Calculations on K4BaP2S8 (Ibam) with r2SCAN+rVV10 yield a mean atomic volume of 26.4 Å3/atom.
Calculations on ordered CdSiP1.5As0.5 (P1) with HSE06 yield an a-axis length of 10.51 Å, a lattice parameter b of 10.51 Å and a length of lattice vector c of 11.54 Å.